Calculated properties

RbIBr (I4/mmm) / r2SCAN+rVV10 / electric field gradient (EFG) Vzz at rubidium nuclei 1.79 ×10²¹ V/m² / asymmetry parameter η of the Rb EFG tensor 0.00 / size of the Rb NMR quadrupolar coupling CQ 5.78 MHz / highest pure quadrupole resonance frequency of rubidium 2.89 MHz / electric field gradient (EFG) Vzz at iodine nuclei 116 ×10²¹ V/m² / asymmetry parameter η of the I EFG tensor 0.00
BaMn2P4O14 (P-1) / r2SCAN+U / electric field gradient (EFG) Vzz at barium nuclei 13.8 ×10²¹ V/m² / asymmetry parameter η of the Ba EFG tensor 0.22 / size of the Ba NMR quadrupolar coupling CQ 78.8 MHz / highest pure quadrupole resonance frequency of barium 39.7 MHz / electric field gradient (EFG) Vzz at manganese nuclei -5.59 ×10²¹ V/m² / asymmetry parameter η of the Mn EFG tensor 0.21
CuPd4Y2P3 (P-4m2) / r²SCAN / electric field gradient (EFG) Vzz at yttrium nuclei -1.82 ×10²¹ V/m² / asymmetry parameter η of the Y EFG tensor 0.32 / electric field gradient (EFG) Vzz at copper nuclei 1.99 ×10²¹ V/m² / asymmetry parameter η of the Cu EFG tensor 0.00 / size of the Cu NMR quadrupolar coupling CQ 10.6 MHz / highest pure quadrupole resonance frequency of copper 5.30 MHz
KNa2GaO3 (Pnma) / r²SCAN / electric field gradient (EFG) Vzz at potassium nuclei -3.65 ×10²¹ V/m² / asymmetry parameter η of the K EFG tensor 0.06 / size of the K NMR quadrupolar coupling CQ 5.33 MHz / highest pure quadrupole resonance frequency of potassium 2.67 MHz / electric field gradient (EFG) Vzz at sodium nuclei 1.12 ×10²¹ V/m² / asymmetry parameter η of the Na EFG tensor 0.30
GaBa3As3 (Cmce) / r2SCAN+rVV10 / electric field gradient (EFG) Vzz at gallium nuclei 1.70 ×10²¹ V/m² / asymmetry parameter η of the Ga EFG tensor 0.84 / size of the Ga NMR quadrupolar coupling CQ 7.04 MHz / highest pure quadrupole resonance frequency of gallium 3.91 MHz
Rh5RuHf6 (Cmmm) / r²SCAN / electric field gradient (EFG) Vzz at ruthenium nuclei -1.44 ×10²¹ V/m² / asymmetry parameter η of the Ru EFG tensor 0.31 / size of the Ru NMR quadrupolar coupling CQ 16.1 MHz / highest pure quadrupole resonance frequency of ruthenium 4.73 MHz
Ti2HgCaO6 (C2/c) / r²SCAN / electric field gradient (EFG) Vzz at calcium nuclei 2.65 ×10²¹ V/m² / asymmetry parameter η of the Ca EFG tensor 0.86 / size of the Ca NMR quadrupolar coupling CQ 2.61 MHz / highest pure quadrupole resonance frequency of calcium 0.516 MHz / electric field gradient (EFG) Vzz at titanium nuclei -2.05 ×10²¹ V/m² / asymmetry parameter η of the Ti EFG tensor 0.75
Co8Nb (I4/mmm) / r²SCAN / electric field gradient (EFG) Vzz at niobium nuclei -2.64 ×10²¹ V/m² / asymmetry parameter η of the Nb EFG tensor 0.00 / size of the Nb NMR quadrupolar coupling CQ 20.5 MHz / highest pure quadrupole resonance frequency of niobium 3.41 MHz
Ga3Ir2Ca2 (C2/m) / r²SCAN / electric field gradient (EFG) Vzz at calcium nuclei -3.84 ×10²¹ V/m² / asymmetry parameter η of the Ca EFG tensor 0.35 / size of the Ca NMR quadrupolar coupling CQ 3.79 MHz / highest pure quadrupole resonance frequency of calcium 0.801 MHz
K3Ge2Nb3O13 (P-62m) / r²SCAN / electric field gradient (EFG) Vzz at germanium nuclei 7.64 ×10²¹ V/m² / asymmetry parameter η of the Ge EFG tensor 0.00 / size of the Ge NMR quadrupolar coupling CQ 36.2 MHz / highest pure quadrupole resonance frequency of germanium 6.03 MHz / electric field gradient (EFG) Vzz at niobium nuclei -5.90 ×10²¹ V/m² / asymmetry parameter η of the Nb EFG tensor 0.14
Ni2P5O16 (P2/c) / r2SCAN+U / electric field gradient (EFG) Vzz at nickel nuclei 5.01 ×10²¹ V/m² / asymmetry parameter η of the Ni EFG tensor 0.64 / size of the Ni NMR quadrupolar coupling CQ 19.6 MHz / highest pure quadrupole resonance frequency of nickel 10.5 MHz
GdBi2O4I (P4/mmm) / r²SCAN / electric field gradient (EFG) Vzz at iodine nuclei 12.2 ×10²¹ V/m² / asymmetry parameter η of the I EFG tensor 0.00 / size of the I NMR quadrupolar coupling CQ 203 MHz / highest pure quadrupole resonance frequency of iodine 60.9 MHz